Simulation summary

According to r2SCAN with HSE06 band edges, a Mg vacancy defect in trirutile MgBi2O6 (remark: further charges may be stable) has an unpaired electron count at charge +2 of 2 and an unpaired electron count at charge +1 of 1.

At the r2SCAN with HSE06 band edges level, O vacancy in ZnAl10O16 (space group R3m) (site 9b at 0.19 0.81 0.02) (remark: further charges may be stable) shows an unpaired electron count at charge +2 of 0.00, an unpaired electron count at charge +1 of 1 and an unpaired electron count at charge 0 of 0.00.

According to r2SCAN with HSE06 band edges, S on N's site in Li3BN2 (space group P21/c) (site 4e at 0.49 0.2 0.13) has an unpaired electron count at charge +1 of 0.00, an unpaired electron count at charge 0 of 1 and an unpaired electron count at charge -1 of 0.00.

According to r2SCAN with HSE06 band edges, substitutional Sb on the Si site in alpha-Si3N4 (6c site (0.08, 0.51, 0)) has an unpaired electron count at charge +1 of 0.00, an unpaired electron count at charge -1 of 0.00, an unpaired electron count at charge -2 of 1 and an unpaired electron count at charge -3 of 0.00.

At the r2SCAN with HSE06 band edges level, substitutional Cl on the S site in Ca2SiS4 (space group Pnma, no. 62) (Wyckoff position 8d at (0.17, 0.54, 0.27)) shows an unpaired electron count at charge +1 of 0.00, an unpaired electron count at charge 0 of 1 and an unpaired electron count at charge -1 of 0.00.

At the r2SCAN with HSE06 band edges level, substitutional La on the Sr site in SrSi7P10 (space group P1, no. 1) shows an unpaired electron count at charge +1 of 0.00 and an unpaired electron count at charge 0 of 1.

At the r2SCAN with HSE06 band edges level, Si on Be's site in Cu2BeSiSe4 (space group I-42m) (remark: further charges may be stable) shows an unpaired electron count at charge +2 of 0.00, an unpaired electron count at charge +1 of 1, an unpaired electron count at charge 0 of 0.00 and an unpaired electron count at charge -1 of 1.

At the r2SCAN with HSE06 band edges level, interstitial H in Tb3WO6(BO3) (space group P63) shows an unpaired electron count at charge +1 of 0.00, an unpaired electron count at charge 0 of 1 and an unpaired electron count at charge -1 of 0.00.

According to r2SCAN with HSE06 band edges, substitutional S on the F site in tetragonal YOF has an unpaired electron count at charge +3 of 2, an unpaired electron count at charge +2 of 1, an unpaired electron count at charge +1 of 0.00 and an unpaired electron count at charge -1 of 0.00.

According to r2SCAN with HSE06 band edges, substitutional Ce on the Mg site in MgCN2 (space group R-3m, no. 166) has an unpaired electron count at charge +2 of 0.00, an unpaired electron count at charge +1 of 1, an unpaired electron count at charge -1 of 1 and an unpaired electron count at charge -3 of 1.

According to r2SCAN with HSE06 band edges, substitutional O on the P site in 2-MnP4 (space group P-1, no. 2) (Wyckoff site 2i, x = 0.3, y = 0.65, z = 0.42) (remark: further charges may be stable) has an unpaired electron count at charge 0 of 1 and an unpaired electron count at charge -3 of 2.

According to r2SCAN with HSE06 band edges, N on the Al site in ordered Ga0.75Al0.25N (space group P-43m, no. 215) has an unpaired electron count at charge +2 of 0.00, an unpaired electron count at charge +1 of 1, an unpaired electron count at charge 0 of 0.00 and an unpaired electron count at charge -1 of 1.

At the r2SCAN with HSE06 band edges level, K in an interstitial position in monoclinic ZrO2 (remark: further charges may be stable) shows an unpaired electron count at charge +1 of 0.00 and an unpaired electron count at charge 0 of 1.

According to r2SCAN with HSE06 band edges, the Al self-interstitial in AlY3O6 (space group Cmc2_1, no. 36) (remark: further charges may be stable) has an unpaired electron count at charge +3 of 0.00, an unpaired electron count at charge +1 of 0.00, an unpaired electron count at charge 0 of 1 and an unpaired electron count at charge -1 of 0.00.

According to r2SCAN with HSE06 band edges, substitutional S on the F site in BiAgF4 (space group P4/mmm, no. 123) has an unpaired electron count at charge 0 of 1 and an unpaired electron count at charge -1 of 0.00.

According to r2SCAN+rVV10 with HSE06 band edges, substitutional Mg on the La site in CuLa3SiSe7 (space group P6_3, no. 173) (remark: further charges may be stable) has an unpaired electron count at charge 0 of 1 and an unpaired electron count at charge -1 of 0.00.

According to r2SCAN with HSE06 band edges, As on the Si site in CdSiAsP (space group Cc, no. 9) has an unpaired electron count at charge +1 of 0.00, an unpaired electron count at charge 0 of 1 and an unpaired electron count at charge -1 of 0.00.

At the r2SCAN with HSE06 band edges level, Zn vacancy in Zn3BeSe4 (space group I-42m) (site 2a at 0 0 0) shows an unpaired electron count at charge -1 of 1 and an unpaired electron count at charge -2 of 0.00.

At the r2SCAN with HSE06 band edges level, the Nb self-interstitial in NbGaO4 (space group C2/m, no. 12) shows an unpaired electron count at charge +5 of 0.00, an unpaired electron count at charge +4 of 1, an unpaired electron count at charge +3 of 2, an unpaired electron count at charge +2 of 1, an unpaired electron count at charge +1 of 0.00 and an unpaired electron count at charge 0 of 1.

At the r2SCAN with HSE06 band edges level, Au on the Li site in AuLiF4 (space group C2/c, no. 15) (remark: further charges may be stable) shows an unpaired electron count at charge +2 of 2, an unpaired electron count at charge +1 of 1 and an unpaired electron count at charge 0 of 0.00.

At the r2SCAN with HSE06 band edges level, substitutional Mo on the vanadium site in V2Bi4O11 (space group P-1, no. 2) (remark: further charges may be stable) shows an unpaired electron count at charge +1 of 0.00 and an unpaired electron count at charge 0 of 1.

According to r2SCAN with HSE06 band edges, a Te vacancy defect in MgGeTeO6 (space group P-31c, no. 163) (remark: further charges may be stable) has an unpaired electron count at charge +3 of 1, an unpaired electron count at charge +2 of 2, an unpaired electron count at charge +1 of 1, an unpaired electron count at charge 0 of 0.00, an unpaired electron count at charge -2 of 2 and an unpaired electron count at charge -4 of 2.

At the r2SCAN with HSE06 band edges level, S on the In site in CuAu-ordered InCuS2 (space group P-4m2, no. 115) shows an unpaired electron count at charge 0 of 1 and an unpaired electron count at charge -1 of 0.00.

At the r2SCAN with HSE06 band edges level, substitutional C on the N site in ordered Sc0.125Al0.875N (space group Cm, no. 8) (site multiplicity 4, Wyckoff letter b, coordinates 0.03, 0.26, 0.18) (remark: further charges may be stable) shows an unpaired electron count at charge +3 of 0.00, an unpaired electron count at charge +1 of 0.00, an unpaired electron count at charge 0 of 1 and an unpaired electron count at charge -1 of 0.00.